Computed values

HSE06 hybrid DFT gives KNaPuCl6 [Cm, #8] (+1% biaxial strain in the (001) plane) a computed band gap of 3.22 eV.

WC gives Nb4Re [I4/m, #87] (remark: doubtful: it includes the strain energy of another functional's geometry) a heat of formation of -0.15 eV per atom.